Simulation summary

r2SCAN predicts that ErSnGe (space group Cmcm, orthorhombic) has a volume of the conventional unit cell of 279.6 Å³ and a number of atoms in the cell of 12.
r2SCAN predicts that Sc₃C₄ (space group P4/mnc, tetragonal) has a cell volume V (70 atoms) of 846.3 Å³ and a volume per atom of 12.09 Å³.
PBEsol predicts that IrAl3 (space group Pnma) has a cell volume V of 253.0 Å³, a number of atoms in the cell of 16 and a volume per atom of 15.81 Å³.
HSE06 gives Pb3Ge2S2Se3 (space group R3m) a cell volume (hexagonal axes, Z = 3) of 771.9 Å³ and a volume per atom of 25.73 Å³.
SCAN predicts that hexagonal tungsten carbide (space group P-6m2, hexagonal) has a unit cell volume (Z = 1) of 20.54 Å³.
MACE-MPA-0 (machine-learned potential) gives TiNb₃Co₈Al₄ (space group Pm-3m, cubic) a unit cell volume (16 atoms) of 205.6 Å³.
HSE06 predicts that W₂CoCu (space group Pmm2, orthorhombic) has a conventional cell volume (Z = 1) of 52.79 Å³.
HSE06 predicts that Tl2SiCl6 (space group Fm-3m) has a conventional cell volume of 968.7 Å³, a number of atoms in the cell of 36 and a volume per atom of 26.91 Å³.
r2SCAN predicts that Zr₄NiSi₄ (space group C2/m, monoclinic) has a volume of the conventional unit cell (Z = 4) of 602.6 Å³ and a volume per atom of 16.74 Å³.
PET-OMat-S (machine-learned potential) gives KNa₂CrO₄ (space group I-42m, tetragonal) a cell volume of 250.7 Å³ and a number of atoms in the cell of 16.
PET-MAD-S 1.6 (machine-learned potential) predicts that InAlB2Sb4 (space group Pmm2) has a unit-cell volume of 195.8 Å³ and a number of formula units Z of 1.
r2SCAN gives Cs₂SrSn₂Se₄ (space group C2/m, monoclinic) a unit cell volume of 639.7 Å³, a number of formula units Z of 2 and a volume per atom of 35.54 Å³.
SevenNet-0 (machine-learned potential) predicts that Cd2AsCl (space group P3m1) has a unit cell volume (Z = 1) of 124.9 Å³.
PBEsol predicts that In₃AlN₃Sb (space group Pmm2, orthorhombic) has a unit cell volume of 142.4 Å³ and a number of atoms in the cell of 8.
r2SCAN+rVV10 predicts that (O2)SnF5 (space group C2) has a cell volume of 216.2 Å³, a number of atoms in the cell of 16 and a volume per atom of 13.51 Å³.
PBEsol predicts that Pd₂AuAgSn (space group P3m1, trigonal) has a unit cell volume (5 atoms) of 92.01 Å³.
rev-vdW-DF2 gives Sb2TeSe2 (space group R3m) a unit cell volume (hexagonal axes, 15 atoms) of 432.6 Å³.
PBEsol predicts that K₂TeF₂Cl₄ (space group I4/mmm, tetragonal) has a cell volume V of 456.1 Å³, a number of formula units Z of 2 and a volume per atom of 25.34 Å³.
PBEsol gives HfZr₃S₈ (space group I-42m, tetragonal) a unit cell volume of 482.1 Å³ and a number of formula units Z of 2.
r2SCAN predicts that Ir2Al3 (space group Immm) has a volume of the conventional unit cell of 138.5 Å³ and a number of formula units Z of 2.
PET-OMat-S (machine-learned potential) gives BaCoSeSO₈ (space group Cm, monoclinic) a cell volume V (Z = 2) of 367.1 Å³ and a volume per atom of 15.29 Å³.
r2SCAN predicts that K₂Na₂SiO₄ (space group C2/m, monoclinic) has a cell volume of 243.7 Å³ and a number of atoms in the cell of 18.
MACE-MPA-0 (machine-learned potential) predicts that CrNi₂Sn (space group Pm-3m, cubic) (remark: not the ground state) has a unit cell volume of 226.4 Å³, a number of formula units Z of 4 and a volume per atom of 14.15 Å³.
optB88-vdW predicts that alpha-Ti (space group P63/mmc) has a unit cell volume of 34.09 Å³, a number of atoms in the cell of 2 and a volume per atom of 17.05 Å³.
SevenNet-0 (machine-learned potential) predicts that PtPd (space group R-3m) has a unit cell volume (hexagonal axes) of 187.4 Å³ and a number of formula units Z of 6.
PET-OMat-S (machine-learned potential) predicts that Sr₄SSe₃ (space group R-3m, rhombohedral) has a unit cell volume (hexagonal axes, 24 atoms) of 729.7 Å³ and a volume per atom of 30.41 Å³.
r2SCAN+U predicts that Ba₃V₂O₇ (space group I4/mmm, tetragonal) has a unit-cell volume of 337.0 Å³ and a number of formula units Z of 2.
r2SCAN+rVV10 predicts that Cr₂IrSe₅ (space group C2/m, monoclinic) has a cell volume (Z = 4) of 635.2 Å³ and a volume per atom of 19.85 Å³.
r2SCAN gives ScCo2Sn (space group Fm-3m) a cell volume V of 240.5 Å³ and a number of formula units Z of 4.
r2SCAN gives Be2GeO4 (space group Pc) a unit-cell volume of 130.6 Å³ and a number of atoms in the cell of 14.
BEEF-vdW predicts that Hf₂Zr₃TaCu₂ (space group I4mm, tetragonal) has a cell volume V (Z = 2) of 314.8 Å³ and a volume per atom of 19.68 Å³.
HSE06 predicts that LaMgIO₆ (space group P-31c, trigonal) has a cell volume V (18 atoms) of 242.6 Å³.